{"formula": "intermetallic ZrAu2Hg", "sg": "Fm-3m", "xc": "r2SCAN", "cell volume V (16 atoms) [Å³]": 306.6}
{"formula": "Sn2Ge2Se3Te", "sg": "Pmmm", "xc": "PET-OMat-S (machine-learned potential)", "cell volume [Å³]": 213.2, "number of formula units Z": 1}
{"formula": "Sn2GeSi7", "sg": "R3m", "xc": "GFN1-xTB (tight binding)", "unit-cell volume (hexagonal axes) [Å³]": 721.3, "number of formula units Z": 3, "volume per atom [Å³]": 24.04}
{"formula": "La2BiSb (lanthanum bismuth antimonide)", "sg": "P4/mmm", "xc": "PET-OMat-S (machine-learned potential)", "volume of the conventional unit cell (4 atoms) [Å³]": 144.2}
{"formula": "siderite (FeCO3)", "sg": "R-3c", "xc": "vdW-DF2", "unit cell volume (hexagonal axes) [Å³]": 311.4, "number of atoms in the cell": 30}
{"formula": "ordered W0.5Mo0.5SeTe", "sg": "P3m1", "xc": "PBE+rVV10L", "volume of the conventional unit cell [Å³]": 137.9, "number of atoms in the cell": 6}
{"formula": "Sc2CrMn2Fe", "sg": "C2/m", "xc": "r2SCAN", "remark": "doubtful", "cell volume V [Å³]": 194.3, "number of atoms in the cell": 12}
{"formula": "CsH2SbO4", "sg": "P21", "xc": "PBE+D3(BJ)", "conventional cell volume (Z = 2) [Å³]": 287.9}
{"formula": "SiO2 (silica)", "sg": "Fd-3m", "xc": "PBE", "conventional cell volume [Å³]": 416.0, "number of atoms in the cell": 24, "volume per atom [Å³]": 17.33}
{"formula": "Al2BeSiN4", "sg": "I-42m", "xc": "HSE06", "cell volume V (16 atoms) [Å³]": 149.8, "volume per atom [Å³]": 9.360}
{"formula": "Na2LiAgCl4 (sodium lithium silver chloride)", "sg": "R-3m", "xc": "PET-OMat-S (machine-learned potential)", "unit-cell volume (hexagonal axes) [Å³]": 513.6, "number of atoms in the cell": 24, "volume per atom [Å³]": 21.40}
{"formula": "Cr2Si (chromium silicide)", "sg": "I4/mmm", "xc": "r²SCAN+rVV10", "volume of the conventional unit cell (6 atoms) [Å³]": 69.60}